Computed values

1. CdTe(110) [F-43m] on a BaAgSb(10-12) [P63/mmc] substrate: r²SCAN+rVV10 work of separation 0.873 J/m², shortest distance across 2.79 Å, interface dipole 1.18 eV
2. BaLaFeNbO6 (space group Cm, #8): r2SCAN net magnetic moment 0.40 μB per atom
3. SrZr4Te8 (space group C2/m): r²SCAN+rVV10 states at the Fermi level 0.42 per eV per atom
4. (1 0 -1)-oriented LiOH·H2O surface (space group C2/m, #12): r²SCAN+rVV10 surface energy 0.44 J/m²